Formula, Symmetry, Method, Result
Ga3AsTeSe2, Cm, r²SCAN+rVV10 and r²SCAN, electron Frohlich coupling 0.242; electron polaron binding 5.8 meV; electron polaron mass 0.12 m_e; hole Frohlich coupling 0.481; hole polaron binding 12 meV; mean longitudinal polar phonon 24 meV
NaSrP (sodium strontium phosphide), P-62m, r²SCAN+rVV10 and r²SCAN, electron Frohlich coupling 1.05; electron polaron binding 35 meV; electron polaron mass 0.39 m_e; hole Frohlich coupling 1.29; hole polaron binding 43 meV; hole polaron mass 0.59 m_e
Ca3SiO, Imma, r2SCAN, electron Frohlich coupling 0.267; electron polaron binding 9.6 meV; electron polaron mass 0.12 m_e; hole Frohlich coupling 0.296; hole polaron binding 11 meV; hole polaron mass 0.14 m_e
SrScSi4N7, P6_3mc, r2SCAN, electron Frohlich coupling 1.99; electron polaron binding 148 meV; hole Frohlich coupling 3.02; hole polaron binding 227 meV; mean longitudinal polar phonon 72 meV
LiYSiO4, P2_1/c, r2SCAN, electron Frohlich coupling 2.38; electron polaron binding 180 meV; electron polaron mass 1.0 m_e; hole Frohlich coupling 4.91; hole polaron binding 388 meV; mean longitudinal polar phonon 73 meV
BaNd2PtO5 (barium neodymium platinum oxide), P4/mbm, r2SCAN, electron Frohlich coupling 2.28; electron polaron binding 106 meV; electron polaron mass 1.1 m_e; hole Frohlich coupling 4.57; hole polaron binding 222 meV; mean longitudinal polar phonon 45 meV
TmWO4Cl, P-1, r2SCAN, electron Frohlich coupling 4.01; electron polaron binding 202 meV; electron polaron mass 4.3 m_e; hole Frohlich coupling 5.20; hole polaron binding 265 meV; mean longitudinal polar phonon 48 meV
SrCaCr2O8, I-4m2, r2SCAN, electron Frohlich coupling 3.83; electron polaron binding 196 meV; electron polaron mass 3.5 m_e; hole Frohlich coupling 7.59; mean longitudinal polar phonon 49 meV
2H-CuAlO2, P63/mmc, r2SCAN, electron Frohlich coupling 0.929; electron polaron binding 78 meV; electron polaron mass 0.89 m_e; mean longitudinal polar phonon 85 meV
NaGaGe2O6 pyroxene, -, r2SCAN, electron Frohlich coupling 1.65; electron polaron binding 114 meV; electron polaron mass 0.46 m_e; hole Frohlich coupling 5.46; hole polaron binding 399 meV; mean longitudinal polar phonon 67 meV
NaSmTe2 (sodium samarium telluride), R-3m, r²SCAN+rVV10 and r²SCAN, electron Frohlich coupling 1.39; electron polaron binding 30 meV; electron polaron mass 0.56 m_e; hole Frohlich coupling 1.44; hole polaron binding 31 meV; hole polaron mass 0.69 m_e
SiBPN4, R3, r2SCAN, electron Frohlich coupling 1.91; electron polaron binding 230 meV; electron polaron mass 2.6 m_e; hole Frohlich coupling 1.61; hole polaron binding 192 meV; hole polaron mass 1.7 m_e
BaSr2S3, P-3m1, r²SCAN+rVV10 and r²SCAN, electron Frohlich coupling 1.89; electron polaron binding 67 meV; electron polaron mass 0.65 m_e; hole Frohlich coupling 2.56; hole polaron binding 92 meV; hole polaron mass 1.4 m_e
Cu6TaVTe8 (copper tantalum vanadium telluride), P-4m2, r²SCAN+rVV10 and r²SCAN, electron Frohlich coupling 0.176; electron polaron binding 2.6 meV; electron polaron mass 1.3 m_e; hole Frohlich coupling 0.109; hole polaron binding 1.6 meV; hole polaron mass 0.52 m_e
alpha-PbO2-type magnesium difluoride, -, r2SCAN, electron Frohlich coupling 3.41; electron polaron binding 241 meV; electron polaron mass 1.1 m_e; mean longitudinal polar phonon 67 meV
Sr2PdSn2O8 (strontium palladium tin oxide), C2/m, r2SCAN, electron Frohlich coupling 3.52; electron polaron binding 206 meV; electron polaron mass 6.0 m_e; hole Frohlich coupling 7.24; mean longitudinal polar phonon 55 meV
InGaS3 (indium gallium sulfide), Cmc2_1, r²SCAN+rVV10 and r²SCAN, electron Frohlich coupling 0.660; electron polaron binding 25 meV; electron polaron mass 0.27 m_e; hole Frohlich coupling 1.44; hole polaron binding 55 meV; hole polaron mass 1.2 m_e
La2MgSiO6, R-3, r2SCAN, electron Frohlich coupling 2.63; electron polaron binding 183 meV; electron polaron mass 1.6 m_e; hole Frohlich coupling 3.99; hole polaron binding 284 meV; hole polaron mass 5.9 m_e
Ba2TiO4, P21/c, r2SCAN, electron Frohlich coupling 3.75; electron polaron binding 178 meV; electron polaron mass 2.6 m_e; hole Frohlich coupling 6.41; mean longitudinal polar phonon 45 meV
Rb2Pd3S4 (rubidium palladium sulfide), Fmmm, r2SCAN, electron Frohlich coupling 2.34; electron polaron binding 31 meV; electron polaron mass 1.6 m_e; hole Frohlich coupling 2.88; hole polaron binding 38 meV; hole polaron mass 3.2 m_e
strontium metaborate (SrB2O4), P2_1/c, r2SCAN, electron Frohlich coupling 2.93; electron polaron binding 209 meV; electron polaron mass 1.3 m_e; mean longitudinal polar phonon 68 meV
CaCu2F8 (calcium copper fluoride), I422, r2SCAN, electron Frohlich coupling 6.61; hole Frohlich coupling 8.07; mean longitudinal polar phonon 44 meV
CaYCuSe2S, Cmcm, r2SCAN, electron Frohlich coupling 1.54; electron polaron binding 46 meV; electron polaron mass 0.91 m_e; hole Frohlich coupling 1.67; hole polaron binding 50 meV; hole polaron mass 1.2 m_e
InGeSe3, P-31m, r²SCAN+rVV10 and r²SCAN, electron Frohlich coupling 0.426; electron polaron binding 9.3 meV; electron polaron mass 0.14 m_e; hole Frohlich coupling 1.31; hole polaron binding 29 meV; hole polaron mass 1.2 m_e
YAgHfS4 (yttrium silver hafnium sulfide), Imma, r2SCAN, electron Frohlich coupling 1.14; electron polaron binding 39 meV; electron polaron mass 0.48 m_e; hole Frohlich coupling 1.36; hole polaron binding 47 meV; hole polaron mass 0.68 m_e
iron diboride (FeB2), Pnma, r2SCAN, electron Frohlich coupling 0.182; electron polaron binding 14 meV; electron polaron mass 1.0 m_e; hole Frohlich coupling 0.171; hole polaron binding 13 meV; hole polaron mass 0.91 m_e
barium digermanate (BaGe2O5), Cmce, r2SCAN, electron Frohlich coupling 1.79; electron polaron binding 102 meV; electron polaron mass 0.45 m_e; mean longitudinal polar phonon 56 meV
ferroelectric caesium dihydrogen arsenate, -, r2SCAN, electron Frohlich coupling 3.56; electron polaron binding 168 meV; electron polaron mass 1.1 m_e; hole Frohlich coupling 14.5; mean longitudinal polar phonon 45 meV
Sc2SiO4(CO3), P-1, r2SCAN, electron Frohlich coupling 6.38; hole Frohlich coupling 6.46; mean longitudinal polar phonon 76 meV
BiInS (bismuth indium sulfide), C2/m, r²SCAN+rVV10 and r²SCAN, electron Frohlich coupling 0.226; electron polaron binding 6.8 meV; electron polaron mass 0.15 m_e; hole Frohlich coupling 0.431; hole polaron binding 13 meV; hole polaron mass 0.31 m_e
SrNiTeO6, P312, r²SCAN+U, electron Frohlich coupling 3.33; electron polaron binding 164 meV; electron polaron mass 5.1 m_e; hole Frohlich coupling 4.49; hole polaron binding 230 meV; hole polaron mass 17 m_e
KGeON, Pca2_1, r2SCAN, electron Frohlich coupling 1.72; electron polaron binding 94 meV; electron polaron mass 0.50 m_e; hole Frohlich coupling 5.21; hole polaron binding 299 meV; hole polaron mass 15 m_e